Calculated properties

With r²SCAN+rVV10, we obtain for MgI2·2H2O [C2/m, no. 12] an effective mass of electrons at an angle of 22° to [101] of 0.28 m_e, an effective mass of electrons along the crystallographic b axis of 0.32 m_e and an effective mass of electrons at an angle of 15° to [10−1] of 0.34 m_e. Calculations on the rubidium holmium thulium sulfide Rb2HoTmS4 [P2/m, no. 10] with r²SCAN+rVV10 yield a me* (2° from c*) of 0.66 m_e and an effective electron mass m*e (⊥ to that direction) of 0.48 m_e. Calculations on AgAuS2 [P21/c] with r2SCAN yield an effective electron mass at 10° to the c direction of 0.22 m_e, an electron effective mass m* along a direction tilted 10° from the reciprocal axis a* of 0.87 m_e and an effective mass of electrons along the crystallographic b axis of 1.8 m_e. Calculations on RbHg2F5 [Cmcm] with r2SCAN yield an effective mass of electrons along the crystallographic c axis of 0.49 m_e, an effective mass of electrons along the crystallographic b axis of 0.52 m_e and an effective electron mass in the a direction of 0.59 m_e. Calculations on the rubidium potassium lithium selenide RbKLi2Se2 [P4mm, no. 99] with r²SCAN+rVV10 yield an electron effective mass in the ab plane of 0.33 m_e and an effective mass of electrons along the crystallographic c axis of 0.27 m_e. With r2SCAN, we obtain for the rubidium strontium ruthenium oxide Rb2SrRu2O7 [I4/mmm, no. 139] an electron effective mass in the ab plane of 0.17 m_e. Calculations on CaPb2O2Br2 [C2/m, no. 12] with r²SCAN+rVV10 yield an electron effective mass at 2° from the a axis of 0.31 m_e, an effective mass of electrons along the crystallographic b axis of 0.49 m_e and a me* (2° from c*) of 0.85 m_e. With r²SCAN+rVV10, we obtain for SbSeI [Pnma] an effective mass of electrons along the crystallographic b axis of 0.20 m_e, an effective mass of electrons along the crystallographic c axis of 0.33 m_e and an effective electron mass in the a direction of 1.0 m_e. Calculations on the potassium lead manganese bromide KPbMnBr6 [P-31c, no. 163] with r²SCAN+U+rVV10 yield an electron effective mass in the ab plane of 1.2 m_e and an effective mass of electrons along the crystallographic c axis of 3.6 m_e. With r²SCAN+rVV10, we obtain for the potassium protactinium sulfide K2PaS3 [C2/m, no. 12] an effective mass of electrons at an angle of 12° to [101] of 4.8 m_e, an effective mass of electrons at an angle of 14° to [10−1] of 7.5 m_e and an effective mass of electrons along the crystallographic b axis of 12 m_e. With r2SCAN, we obtain for the calcium zirconium fluoride CaZr2F10 [C2/c, no. 15] an electron effective mass at 5° from the a axis of 2.1 m_e and a me* (5° from c*) of 4.4 m_e. Calculations on the francium gallium chloride FrGa3Cl8 [C2/m, no. 12] with r²SCAN+rVV10 yield an effective mass of electrons along the crystallographic b axis of 1.2 m_e, an electron effective mass m* along a direction tilted 19° from the reciprocal axis a* of 1.7 m_e and an effective electron mass at 19° to the c direction of 8.9 m_e.